Calculated properties

- Al(001)/CoSi2(110): r2SCAN+rVV10 (remark: this method failed its lab check) work of separation (WoS) 2.85 J m-2, min(W_sep, 2γ_metal) 2.39 J m-2, equilibrium wetting angle θ_eq 0 °
- hexagonal NbN(10-10) deposited on cubic Fe(100): r2SCAN+rVV10 work of interfacial separation 2.87 J m-2, shortest film–substrate distance 2.12 angstrom, V_CPD 1.82 eV
- face-centered cubic Au(100) deposited on chalcopyrite AgInTe2(001): r2SCAN+rVV10 (remark: this method failed a lab check: work of separation) work of interfacial separation 1.52 J m-2
- rhombohedral LaCuO2(01-12) deposited on tetragonal AlGaAs2(001) [zincblende (100)]: r2SCAN+rVV10 work of interfacial separation 0.73 J m-2, shortest film–substrate distance 1.88 angstrom, interface dipole (ID) -1.30 eV
- cubic CdS(100) deposited on trigonal Te(10-10): r2SCAN+rVV10 work of interfacial separation 0.37 J m-2, shortest film–substrate distance 2.87 angstrom, interface dipole (ID) 0.46 eV
- Hf(0001)/ThO2(111): r2SCAN+rVV10 (remark: this method failed a lab check: a work of adhesion's change between two substrates) work of separation (WoS) 1.56 J m-2, min(W_sep, 2γ_metal) 1.56 J m-2, equilibrium wetting angle θ_eq 106 °
- R-3c Ga2O3(0001) on P63/mmc MoS2(0001): r2SCAN+rVV10 work of interfacial separation 0.484 J m-2, shortest film–substrate distance 2.72 angstrom, interface dipole (ID) 0.660 eV
- P63/mmc RhTe(10-11) on P-3m1 NiTe2(0001): r2SCAN+rVV10 work of interfacial separation 1.50 J m-2, shortest film–substrate distance 2.57 angstrom, V_CPD 0.318 eV
- hexagonal MoN(10-10) deposited on cubic Fe(100): r2SCAN+rVV10 work of interfacial separation 3.96 J m-2, shortest film–substrate distance 1.81 angstrom
- full-Heusler Co2MnGe(100) deposited on orthorhombic CaZrO3(010): r2SCAN+rVV10 (remark: this method failed a lab check: work of separation) work of interfacial separation 2.20 J m-2
- Fe(110) on Ta-ended TaN(0001) (ε-TaN structure): r2SCAN+rVV10 work of separation (WoS) 5.54 J m-2, min(W_sep, 2γ_metal) 5.54 J m-2, equilibrium wetting angle θ_eq 18 °, equilibrium interfacial distance d_0 2.03 angstrom
- tetragonal MoSi2(101) deposited on tetragonal Pr2O2Te(101): r2SCAN+rVV10 (remark: this method failed a lab check: work of separation) work of interfacial separation 0.675 J m-2
- B2 TbZn(110) deposited on layered LiNbO2(0001), fit 2: r2SCAN+rVV10 (remark: this method failed a lab check: work of separation) work of interfacial separation 1.22 J m-2
- trigonal Ge2Sb2Te5(0001) deposited on rhombohedral BaGeF6(11-20): r2SCAN+rVV10 work of interfacial separation 0.21 J m-2, shortest film–substrate distance 3.09 angstrom, interface dipole (ID) -0.07 eV
- Pnnm PtGe2(110) on R-3m B6P(10-11): r2SCAN+rVV10 (remark: this method failed a lab check: work of separation) work of interfacial separation 2.41 J m-2
- cubic ScAl3(100) deposited on B1 KF(100): r2SCAN+rVV10 (remark: this method failed a lab check: work of separation) work of interfacial separation 0.47 J m-2
- Pd(111)/CaWO4(112): r2SCAN+rVV10 (remark: this method failed a lab check: a work of adhesion's change between two substrates) work of separation (WoS) 0.75 J m-2, min(W_sep, 2γ_metal) 0.75 J m-2, equilibrium wetting angle θ_eq 127 °
- t-ZrO2(101) deposited on tetragonal MnF2(110): r2SCAN+rVV10 work of interfacial separation 1.01 J m-2, shortest film–substrate distance 2.08 angstrom, interface dipole (ID) -0.653 eV
- tetragonal LaOBr(001) deposited on cubic CdS(100): r2SCAN+rVV10 work of interfacial separation 0.47 J m-2, shortest film–substrate distance 2.98 angstrom, interface dipole (ID) 0.06 eV
- Sb(0001)/N-terminated Ta2N(0001): r2SCAN+rVV10 work of separation (WoS) 0.45 J m-2, min(W_sep, 2γ_metal) 0.45 J m-2, equilibrium wetting angle θ_eq 60 °, equilibrium interfacial distance d_0 2.38 angstrom
- Pm-3m HoRh(110) on Fm-3m RbCl(110), fit 4: r2SCAN+rVV10 (remark: this method failed a lab check: work of separation) work of interfacial separation 0.503 J m-2
- P42/mnm MgF2(110) on P63/mmc BN(0001): r2SCAN+rVV10 work of interfacial separation 0.257 J m-2, shortest film–substrate distance 2.69 angstrom, interface dipole (ID) -0.0950 eV
- P-421m BaSe3(100) on R-3m Al4C3(0001): r2SCAN+rVV10 work of interfacial separation 0.49 J m-2, shortest film–substrate distance 2.54 angstrom, interface dipole (ID) 0.24 eV
- I4/mcm V5Si3(101) on P63/m Nb3S4(10-10): r2SCAN+rVV10 work of interfacial separation 2.43 J m-2, shortest film–substrate distance 2.25 angstrom, V_CPD 0.73 eV